PET-OMAD-S (machine-learned potential) run on Cu1 Mo1 Zr2 (#225) finished: cell volume = 277.3 Å³, number of formula units Z = 4